{"formula": "LiScAuTl", "sg": "F-43m", "xc": "SCAN0", "calculated VBM–CBM gap [eV]": 1.10}